First-principles data

We ran r2SCAN meta-GGA on SrZnGe [P-6m2] and found that its reflectivity at 450 nm is 29 %, its reflectivity at 550 nm is 51 %, its reflectivity at 633 nm is 51 % and its reflectivity at 650 nm is 50 %.